Simulation summary

formula; space group; system; method; result
(101) Ag₄TeS₅ surface; I4/m, No. 87; outermost layer half a plane of S, subsurface Ag, S and Ag; r2SCAN meta-GGA; change in distance of the outermost S atoms from the slab midplane on relaxation -0.08 Å
(021) BaSiN₂ surface; Cmce, No. 64; outermost layer SiN₂, subsurface Ba; r2SCAN meta-GGA; "change in distance of the outermost N atoms from the slab midplane on relaxation -0.26 Å; change in distance of the outermost Si atoms from the slab midplane on relaxation -0.39 Å"
BaSm2CoO5; Immm; (011) surface, ending in half a plane of Ba over O; r²SCAN+U; change in distance of the outermost Ba atoms from the slab midplane on relaxation -0.27 Å
(010) FeScB₄ surface; Pbam, No. 55; outermost layer B, subsurface B and Sc; r2SCAN meta-GGA; change in distance of the outermost B atoms from the slab midplane on relaxation -0.12 Å
(100) Ti₆CO₃N₂ surface; C2/m, No. 12; outermost layer Ti, subsurface TiON; r2SCAN meta-GGA; change in distance of the outermost Ti atoms from the slab midplane on relaxation -0.22 Å
(0001) delafossite AgYbO₂ surface; -; outermost layer half a plane of Ag, subsurface O; r2SCAN meta-GGA; change in distance of the outermost Ag atoms from the slab midplane on relaxation -0.71 Å
(110) ZnNi₄Zr surface; F4̄3m, No. 216; outermost layer half a plane of Ni, subsurface ZrNi₂Zn; r2SCAN meta-GGA; change in distance of the outermost Ni atoms from the slab midplane on relaxation -0.20 Å
Sr5YSe6; C2/m; (010) surface, ending in 2 Sr over 2 Se; r²SCAN+rVV10; change in distance of the outermost Sr atoms from the slab midplane on relaxation -0.06 Å
(010) V₃RbO₈ surface; P2₁/m, No. 11; outermost layer O (out of VO), subsurface V (out of VO), O, O, RbVO₂, O, O and VO; r2SCAN meta-GGA; change in distance of the outermost O atoms from the slab midplane on relaxation -0.20 Å
cesium nonachlorodithallate(III); R3̄c, No. 167; (101̄1) surface, outermost layer Cl (out of CsCl₃), subsurface CsCl₂ (out of CsCl₃) and Tl; r²SCAN+rVV10; change in distance of the outermost Cl atoms from the slab midplane on relaxation 0.02 Å
Ba3P3N7; P2/c; (001) surface, ending in Ba over PN; r2SCAN meta-GGA; change in distance of the outermost Ba atoms from the slab midplane on relaxation -0.12 Å
(0001) BaCo₂P₂O₈ surface; R3̄, No. 148; outermost layer half a plane of Ba, subsurface O; r²SCAN+U; change in distance of the outermost Ba atoms from the slab midplane on relaxation -0.46 Å
(010) InMgAgSe₃ surface; Cm, No. 8; outermost layer InMgAgSe3, subsurface InMgAgSe3; r²SCAN+rVV10; "change in distance of the outermost In atoms from the slab midplane on relaxation -0.54 Å; change in distance of the outermost Ag atoms from the slab midplane on relaxation -0.66 Å; change in distance of the outermost Mg atoms from the slab midplane on relaxation -0.51 Å"
(111) FeTi surface; Pm3̄m, No. 221; outermost layer half a plane of Fe, subsurface Ti; r2SCAN meta-GGA; change in distance of the outermost Fe atoms from the slab midplane on relaxation -0.39 Å
(112̄0) CrInF₆ surface; R3̄, No. 148; outermost layer F, subsurface F and F; r²SCAN+U; change in distance of the outermost F atoms from the slab midplane on relaxation 0.64 Å
(110) K₂GeAs₂ surface; Ibam, No. 72; outermost layer K, subsurface As; r²SCAN+rVV10; change in distance of the outermost K atoms from the slab midplane on relaxation -0.14 Å
(101) Sr₂As surface; I4/mmm, No. 139; outermost layer half a plane of Sr, subsurface Sr and As; r²SCAN+rVV10; change in distance of the outermost Sr atoms from the slab midplane on relaxation 0.95 Å
(010) VNa₃OS₃ surface; Cmc2₁, No. 36; outermost layer Na₃S₃, subsurface VO; r2SCAN meta-GGA; change in distance of the outermost S atoms from the slab midplane on relaxation 0.02 Å
(101) Ti₄N₅ surface; I4/m, No. 87; outermost layer N, subsurface Ti, N and Ti; r2SCAN meta-GGA; change in distance of the outermost N atoms from the slab midplane on relaxation -0.10 Å
(100) OsSm₃ surface; Pnma, No. 62; outermost layer 2 Sm, subsurface Os; r2SCAN meta-GGA; change in distance of the outermost Sm atoms from the slab midplane on relaxation -0.35 Å
(100) TaGaF₆ surface; Fm3̄m, No. 225; outermost layer F, subsurface GaTaF₄; r2SCAN meta-GGA; change in distance of the outermost F atoms from the slab midplane on relaxation -0.36 Å
YTaN2; Pnma; (100) surface, ending in YTa over N; r2SCAN meta-GGA; "change in distance of the outermost Y atoms from the slab midplane on relaxation -0.10 Å; change in distance of the outermost Ta atoms from the slab midplane on relaxation -0.24 Å"
Sc3IrC4; Immm; (001) surface, ending in Sc over 2 C; r2SCAN meta-GGA; change in distance of the outermost Sc atoms from the slab midplane on relaxation -0.13 Å
(101) tetragonal chromium monoboride surface; I4₁/amd, No. 141; outermost layer Cr, subsurface B and Cr; r2SCAN meta-GGA; change in distance of the outermost Cr atoms from the slab midplane on relaxation -0.06 Å
(010) C₁₅H₁₅Cl₅Cu₅N₃S₃ surface; Cm, No. 8; outermost layer H, subsurface H, CN, C₂H₂ and Cl; r²SCAN+rVV10; change in distance of the outermost H atoms from the slab midplane on relaxation -0.18 Å
(201) La₄AsP₃ surface; Cmmm, No. 65; outermost layer La₄AsP₃, subsurface La₄AsP₃; r²SCAN+rVV10; "change in distance of the outermost La atoms from the slab midplane on relaxation -0.08 Å; change in distance of the outermost P atoms from the slab midplane on relaxation -0.07 Å; change in distance of the outermost As atoms from the slab midplane on relaxation 0.02 Å"
(101̄) Ba₂SiTe₂Se₂ surface; P2₁/m, No. 11; outermost layer Ba, subsurface Te; r²SCAN+rVV10; change in distance of the outermost Ba atoms from the slab midplane on relaxation -0.29 Å
(112̄0) ZnMgO₂ surface; R3̄m, No. 166; outermost layer ZnMgO2, subsurface ZnMgO2; r2SCAN meta-GGA; "change in distance of the outermost Mg atoms from the slab midplane on relaxation -0.11 Å; change in distance of the outermost Zn atoms from the slab midplane on relaxation -0.15 Å; change in distance of the outermost O atoms from the slab midplane on relaxation -0.05 Å"
BaSr2GaO4F; I4/mcm; (100) surface, ending in Sr over 2 O; r2SCAN meta-GGA; change in distance of the outermost Sr atoms from the slab midplane on relaxation -0.28 Å
SrV(PO4)2; C2/m; (11-1) surface, ending in O over half a plane of Sr and PO; r²SCAN+U; change in distance of the outermost O atoms from the slab midplane on relaxation 0.04 Å
hexagonal NiSe; P63/mmc; (0001) surface, ending in half a plane of Se over Ni; r2SCAN meta-GGA; change in distance of the outermost Se atoms from the slab midplane on relaxation -0.24 Å
(100) RhYO₃ surface; Pnma, No. 62; outermost layer 2 O, subsurface Y; r2SCAN meta-GGA; change in distance of the outermost O atoms from the slab midplane on relaxation -0.12 Å